DFT results

Calculations on the ZrSiPo(001) surface (P4/nmm) with the study of adsorption in HSE06+D4 (starting from r2SCAN's structures) yield an adsorption energy ΔE_O calculated with HSE06+D4 of 0.98 eV, an adsorption energy ΔE_S calculated with HSE06+D4 of 0.97 eV and an E_ads(O) − E_ads(S) (HSE06+D4) of 0.015 eV.
Calculations on the (001) surface of Hf4TiC5 (I4/m) with the study of adsorption in HSE06+D4 (starting from r2SCAN's structures) yield an adsorption energy ΔE_O calculated with HSE06+D4 of -0.04 eV.